DFT results

(11-20) ordered Hf0.5Ti1.5BiP surface [P3m1], 5.5 Å film by PBEsol+DMFT -> electronic specific-heat coefficient γ 4.156 mJ/(mol K²)
scandium nickel germanide (Sc9Ni5Ge8) [Immm] by r2SCAN meta-GGA -> convex hull distance ΔE_hull 61 meV atom⁻¹, cohesive energy 4.93 eV per atom, D(E_F) 0.46 per eV per atom, bare Sommerfeld coefficient 24.0 mJ/(mol K²), density 5.72 g/cm3
ordered Zr2Sn0.5Ge0.5C [P-6m2] by r2SCAN meta-GGA -> convex hull distance ΔE_hull 41 meV atom⁻¹, cohesive energy 6.53 eV per atom, D(E_F) 0.31 per eV per atom, bare Sommerfeld coefficient 2.96 mJ/(mol K²), density 6.96 g/cm3, formation enthalpy with spin-orbit coupling -0.892 eV per atom
V2W2Mo5 intermetallic [P-1] by r2SCAN meta-GGA -> convex hull distance ΔE_hull 30 meV atom⁻¹, cohesive energy 6.01 eV per atom, D(E_F) 0.47 per eV per atom, bare Sommerfeld coefficient 9.99 mJ/(mol K²), density 11.55 g/cm3, formation enthalpy with spin-orbit coupling -0.067 eV per atom
barium indium arsenide (Ba3In2As4) [C2/m] by r2SCAN+rVV10 -> molar heat capacity at constant volume at 50 K 112.5 J/(mol K), molar heat capacity at constant volume at 100 K 180.0 J/(mol K), molar heat capacity at constant volume at 200 K 211.5 J/(mol K), molar heat capacity at constant volume at 298 K 218.7 J/(mol K), molar heat capacity at constant volume at 600 K 223.2 J/(mol K), molar heat capacity at constant volume at 1000 K 224.1 J/(mol K)
ErBi2O4Cl [P4/mmm] by r2SCAN meta-GGA -> vibrational contribution to the entropy at 50 K 24.0 J/(mol K), vibrational contribution to the entropy at 100 K 72.8 J/(mol K), vibrational contribution to the entropy at 200 K 155.2 J/(mol K), vibrational contribution to the entropy at 298 K 218.4 J/(mol K), vibrational contribution to the entropy at 600 K 345.6 J/(mol K), vibrational contribution to the entropy at 1000 K 444.8 J/(mol K)
thulium nickel germanide (TmNiGe) [Pnma] by r2SCAN meta-GGA -> convex hull distance ΔE_hull 0.0 meV atom⁻¹, D(E_F) 0.49 per eV per atom, bare Sommerfeld coefficient 3.48 mJ/(mol K²), density 9.85 g/cm3
copper zinc vanadium oxide (CuZnV2O7) [C2] by r2SCAN meta-GGA -> vibrational contribution to the entropy at 50 K 20 J/(mol K), vibrational contribution to the entropy at 100 K 64 J/(mol K), vibrational contribution to the entropy at 200 K 154 J/(mol K), vibrational contribution to the entropy at 298 K 228 J/(mol K), vibrational contribution to the entropy at 600 K 387 J/(mol K), vibrational contribution to the entropy at 1000 K 519 J/(mol K)